Calculated properties

crystal, symmetry, case, theory, result
Fe2Pt2V, "C2/m, No. 12", "(100) facet, slab thickness = 8.9 Å", PBEsol+DMFT, largest lasting moment of a d shell in the paramagnet 2.823 μB; largest instantaneous moment of a d shell 2.934 μB
CNNbZr, "Pmma, No. 51", +1% biaxial strain parallel to (001), PBEsol+DMFT, largest lasting moment of a d shell in the paramagnet 0.038 μB; largest instantaneous moment of a d shell 1.646 μB; mass enhancement of the quasiparticles 1.042